DFT results

With r²SCAN+rVV10, we obtain for ordered Ba1.5Sr0.5Ni (C2/m, monoclinic) a calculated band gap of 0.0 eV.